{"compound": "TiBAsO6", "space_group": "#5", "method": "HSE06 hybrid DFT", "volume of the unit cell (Z = 4) [Å³]": 398.9}